[r²SCAN with hybrid band edges] 4H-SiC with a Ta0.7Sm0.3O2.2 overlayer (remark: a learned potential made the glass; this method failed a lab check: barrier for electrons; 4f levels left out): conduction band lineup (insulator measured from the semiconductor) = 0.302 eV
[r²SCAN] tetragonal AgAs4La2Ni3 (P-4m2): modulus of rigidity (G) = 47.7 GPa, Young's modulus (Y) = 125 GPa, Poisson's coefficient ν = 0.31, density ρ = 7.91 g/cm^3, inverse volume compressibility = 112 GPa, elastic anisotropy (universal index) = 0.16
[r²SCAN+rVV10] F-43m cadmium sulfide (110) with an I4/mmm Ba2ZnN2(110) overlayer, fit 2: interfacial work of separation = 0.841 J m⁻², shortest distance across the interface = 2.28 angstrom, interface dipole (ID) = -2.18 eV
[r²SCAN+rVV10] orthorhombic Bi2InK2Li (Ibam): m*h,a = 0.31 m_0, hole effective mass along the c axis = 0.41 m_0, hole mass along the b-axis = 35 m_0
[r²SCAN+rVV10] tetragonal iron indium sulfide (I-42m): u_rms of Fe along c at 298 K = 0.104 angstrom, rms displacement of Fe perpendicular to c at 298 K = 0.126 angstrom, u_rms of In along c at 298 K = 0.122 angstrom, rms displacement of In perpendicular to c at 298 K = 0.107 angstrom, u_rms of S along c at 298 K = 0.111 angstrom, rms displacement of S perpendicular to c at 298 K = 0.118 angstrom
[HSE06] orthorhombic B3FMg5O9 (Pnma), Cl replacing O (ClO), site 8d at 0.01 0.14 0.81: transition level (+1/-1) above Ev = 5.09 eV, transition level (+1/-1) below Ec = 2.18 eV
[r²SCAN] orthorhombic Al6Ni5Ru (Cmmm): energy width ΔE of the hyperbolic window = 0.00 eV, average interband ε₂ between 800 and 2500 nm = 31
[dielectric-dependent PBE0] gallium nitride with a Sr0.6Zr0.4O1.02N0.25 overlayer (remark: a learned potential made the glass): calculated Eg of the dielectric = 3.816 eV
[CAM-B3LYP] cubic F6FeLa (Fm-3m), +1.6% biaxial strain in the (110) plane: calculated energy band gap = 8.47 eV
[r²SCAN+SOC] orthorhombic Mo2N2TiV (Amm2): calculated energy band gap = 0.00 eV
[r²SCAN+rVV10] monoclinic Ag2PRbSSe3 (Cm): ΔE_hull = 13 meV/atom, atomization energy per atom = 3.23 eV atom⁻¹, density ρ = 5.00 g/cm^3
[r²SCAN+U] KUPuCl6 (P-31c): potassium 3p occupation number per atom = 5.9, occupied K 3p band center relative to the valence band maximum = -15.61 eV, uranium 6d occupation number per atom = 1.3, occupied U 6d band center relative to the valence band maximum = -6.02 eV, uranium 5f occupation number per atom = 3.2, occupied U 5f band center relative to the valence band maximum = -1.42 eV
[r²SCAN] tetragonal AgCTiZr2 (P4/mmm): L* value = 75, colour parameter a* = -2, CIELAB b* = -1, CIELAB chroma = 3
[r²SCAN] Zn2GeSiAs4 (I-4): Pugh's ratio B/G = 1.59, vl = 5.19 km s⁻¹, transverse acoustic velocity = 3.03 km s⁻¹, Debye-averaged speed of sound = 3.36 km s⁻¹, θD = 358 K, κ_min = 0.80 W/(m K)
[r²SCAN] Sc3PdN (Cmcm): avg. Bader charge (Sc) = 1.45 e, avg. Bader charge (Pd) = -2.32 e, avg. Bader charge (N) = -2.02 e
[r²SCAN] monoclinic As4Ni2Pd2TiZr2 (Pm): resistivity × MFP, worst axis = 144 ×10⁻¹⁶ Ω m²
[r²SCAN] hexagonal Al3IrSi2Y3 (P-62m): modulus of rigidity (G) = 78.7 GPa, Young's modulus (Y) = 189 GPa, Poisson's coefficient ν = 0.20, density ρ = 5.69 g/cm^3, inverse volume compressibility = 106 GPa, elastic anisotropy (universal index) = 0.33
[r²SCAN+rVV10 with HSE06 band edges] R-3m Ba3As2O8(0001) covered by Fm-3m lithium oxide (111): valence band lineup (film measured from the substrate) = 1.87 eV, conduction band lineup (film measured from the substrate) = 2.26 eV
[r²SCAN+rVV10] monoclinic I2Pb4Po3 (C2/m): ΔE_hull = 21 meV/atom, atomization energy per atom = 2.96 eV atom⁻¹, density ρ = 8.09 g/cm^3, formation energy E_f calculated with spin–orbit coupling (SOC) = -0.337 eV atom⁻¹
[r²SCAN shifted to the HSE06 gap + SOC] YAgBi2S5 (Cmc21): calculated excess of the optical onset over the energy gap = 0.36 eV, direct absorption edge (α = 10 μm⁻¹) = 2.35 eV, α at 589 nm (direct transitions only) = 5.1 per μm, ideal solar conversion efficiency of a 0.5 micron thick PV cell without phonon-assisted absorption = 24.3 %
[r²SCAN shifted to the HSE06 gap] ZnGeN2 (I-42d): direct absorption edge (α = 1 μm⁻¹) = 3.09 eV, calculated excess of the optical onset over the energy gap = 0.08 eV, direct absorption edge (α = 10 μm⁻¹) = 4.14 eV, α at 589 nm (direct transitions only) = 0.00 per μm, ideal solar conversion efficiency of a 0.5 micron thick PV cell without phonon-assisted absorption = 3.7 %
[r²SCAN+rVV10] monoclinic As2BaIn2 (P2/m): √⟨u²⟩ per Cartesian component for Ba at 0 K = 0.041 angstrom, √⟨u²⟩ per Cartesian component for In at 0 K = 0.041 angstrom, √⟨u²⟩ per Cartesian component for As at 0 K = 0.043 angstrom
[PBEsol] tetragonal CuIn4Ni (P4/mmm): V/N = 19.7 Å³/atom
[r²SCAN] monoclinic Ni2Pt8V (C2/m): saturation magnetisation μ_0M_s = 0.14 T, spin polarization P at the Fermi energy = -38 %
[r²SCAN] monoclinic bismuth titanate: root-mean-square displacement of bismuth atoms along a at 298 K = 0.101 angstrom, √⟨u_b²⟩ of Bi at 298 K = 0.090 angstrom, u_rms of Bi along c at 298 K = 0.087 angstrom, root-mean-square displacement of titanium atoms along a at 298 K = 0.080 angstrom, √⟨u_b²⟩ of Ti at 298 K = 0.071 angstrom, u_rms of Ti along c at 298 K = 0.069 angstrom
[r²SCAN] tetragonal IrNi4Pd3 (I4/mmm): volume scaling exponent of the magnetic moment = 0.84, inverse volume compressibility = 205 GPa
[r²SCAN] MnAl2O4 spinel (Fd-3m): magnetic moment per atom = 0.00 μB per atom
[r²SCAN + SOC] monoclinic GeKLaS4 (P21), p-type conduction: 900 K Seebeck coefficient when doped to 1e+18 carriers per cubic centimeter = 681 μV K⁻¹, 900 K Seebeck coefficient when doped to 1e+19 carriers per cubic centimeter = 483 μV K⁻¹, 900 K Seebeck coefficient when doped to 1e+20 carriers per cubic centimeter = 285 μV K⁻¹, 900 K Seebeck coefficient when doped to 1e+21 carriers per cubic centimeter = 98 μV K⁻¹
[MN12-SX] rhombohedral cadmium selenide (R3m): calculated smallest direct gap = 1.449 eV; vs measured: CdSe (P63mc): band gap 1.74 eV (300 K)
[r²SCAN] Fe2CoAl (Immm): magnetic moment per atom = 1.61 μB per atom
[r²SCAN+rVV10] amorphous Hf71Ta29 oxide (remark: a learned potential made the glass): electronic dielectric constant εel = 4.44, static dielectric constant ε0 = 20.3
[r²SCAN + SOC] monoclinic PRhSb (P21/c), conduction-band electrons (remark: The undoped crystal's own electrons and holes change the coefficient by 10 μV/K or more up to 10¹⁹ per cm³ at 600 K and up to 10²⁰ at 900 K, and the second set's often at heavier doping and lower temperature too. Those values, of which some even have their sign reversed, hang on the gap, and on giving electrons and holes the same relaxation time. r2SCAN usually makes a gap too narrow. HSE06 gives these bands a gap of 0.71 eV): 600 K Seebeck coefficient when doped to 1e+18 carriers per cubic centimeter = -134 μV K⁻¹, 600 K Seebeck coefficient when doped to 1e+19 carriers per cubic centimeter = -483 μV K⁻¹, 600 K Seebeck coefficient when doped to 1e+20 carriers per cubic centimeter = -311 μV K⁻¹, 600 K Seebeck coefficient when doped to 1e+21 carriers per cubic centimeter = -147 μV K⁻¹